Formula & Symmetry & System & Theory & Remark & Enthalpy of formation [eV/atom] & experiment \\
\hline
MnV$_{3}$(OH)$_{12}$ & Pc & - & r²SCAN+U+rVV10 & - & -1.55 & - \\
lanthanum ruthenium gallium oxide La$_{2}$RuGaO$_{6}$ & I4/m & - & PBEsol & - & -2.48 & - \\
scandium indium nitride ScInN$_{2}$ & R3m & - & PBE & doubtful: it includes the strain energy of another functional's geometry & -0.74 & - \\
wulfenite (lead(II) molybdate) & - & - & r²SCAN & - & -1.97 & formation enthalpy -1051.9 kJ/mol (wulfenite, 298.15 K) \\
europium indium arsenide EuIn$_{2}$As$_{2}$ & P6$_{3}$/mmc & - & r²SCAN+rVV10 & - & -0.80 & - \\
lanthanum titanium tantalum oxide LaTiTaO$_{6}$ & P312 & - & r²SCAN & - & -3.46 & - \\
titanium tantalum vanadium carbide Ti$_{2}$TaVC$_{4}$ & I4/mmm & - & r²SCAN & - & -0.81 & - \\
Cs3BeIBr4 & I4/mcm & - & r²SCAN+rVV10 & - & -1.75 & - \\
CaFe2O4-type LiFeTiO$_{4}$ & Pnma & - & r²SCAN+U & - & -2.48 & - \\
lead praseodymium telluride Pb4PrTe5 & R-3m, rhombohedral & - & r²SCAN & - & -0.71 & - \\
Ba2PdHg & Amm2 & - & PBE & - & -0.53 & - \\
TiNbWAl$_{5}$ intermetallic & P4/mmm & - & PBE & doubtful: it includes the strain energy of another functional's geometry & -0.23 & - \\
AgCuGeTe$_{3}$ & Cc & - & r²SCAN+rVV10 & - & -0.07 & - \\
potassium cobalt palladium fluoride K$_{2}$CoPdF$_{6}$ & P4/mmm & - & r²SCAN+U & - & -2.40 & - \\
AgAu intermetallic & P$\bar{6}$m2 & - & r²SCAN & - & -0.05 & Ag0.5Au0.5 (alloy, Fm-3m): formation enthalpy -0.95 kcal/mol (solid solution) \\
K2Hf3Se3S3 & Cm & - & r²SCAN+rVV10 & - & -1.67 & - \\
cesium cobalt oxide Cs$_{3}$Co$_{2}$O$_{5}$ & C2/m & - & r²SCAN+U & - & -1.38 & - \\
barium copper thorium selenide Ba$_{2}$Cu$_{2}$ThSe$_{5}$ & C2/m & - & r²SCAN+rVV10 & - & -1.68 & - \\
half-Heusler TiNiPb & - & - & r²SCAN & - & -0.30 & - \\
Ru3Pt & Imm2 & - & PBE & doubtful: it includes the strain energy of another functional's geometry & 0.07 & - \\
tantalum lead selenide TaPb$_{4}$Se$_{2}$ & P$\bar{3}$m1 & - & r²SCAN+rVV10 & - & -0.41 & - \\
GdPdPt intermetallic & Pnma & - & r²SCAN & - & -0.97 & - \\
tantalum oxide Ta$_{12}$O$_{7}$ & Cmmm & no spin & PBE & - & -1.39 & - \\
bismuth oxysulfide & Pnnm & - & r²SCAN+rVV10 & - & -1.11 & - \\